Calculated properties

C₁₄H₁₇FO₄ (P1̄, triclinic) | r²SCAN+rVV10 | volume of the conventional unit cell (Z = 2) 601.2 Å³ | volume per atom 8.350 Å³